DFT results

Compound  Symmetry  System  Theory  Result
Ti2Pt2Ni2InAl  P-4m2  +1% uniaxial strain along [001]  SevenNet-0 (machine-learned potential)  lowest Γ-point phonon frequency excluding acoustic modes (imaginary reported as negative) -51.63 cm⁻¹
strontium hafnium phosphide (SrHfP₂)  R3̄m  -  PET-MAD-S 1.6 (machine-learned potential)  lowest Γ-point phonon frequency excluding acoustic modes (imaginary reported as negative) 104.1 cm⁻¹
Cd5SSe3Te  R3m  -1.2% uniaxial strain along [11-20]  DFT-r2SCAN  lowest Γ-point phonon frequency excluding acoustic modes (imaginary reported as negative) 21.41 cm⁻¹
Sr-Ca-Ag-Li compound Sr₅CaAg₄Li₂  C2/m  -  PET-OMat-S (machine-learned potential)  lowest Γ-point phonon frequency excluding acoustic modes (imaginary reported as negative) 28.61 cm⁻¹
wurtzite-derived Zn₂PN₃  -  -1% isotropic strain within the (010) plane  DFT-PBEsol  lowest Γ-point phonon frequency excluding acoustic modes (imaginary reported as negative) 127.1 cm⁻¹; ⟨ε∞⟩ 5.440; long-wavelength refractive index n∞ averaged over polarisation directions 2.332
Cd₂Be₄SOTe₄  C2  -  DFT-r2SCAN  lowest Γ-point phonon frequency excluding acoustic modes (imaginary reported as negative) -233.7 cm⁻¹
zinc silicide (Zn₂Si)  R3̄m  -  MACE-MPA-0 (machine-learned potential)  lowest Γ-point phonon frequency excluding acoustic modes (imaginary reported as negative) -40.92 cm⁻¹
RbAu3Te2  P-3m1  -  PET-MAD-S 1.6+D3(BJ) (machine-learned potential)  lowest Γ-point phonon frequency excluding acoustic modes (imaginary reported as negative) 32.43 cm⁻¹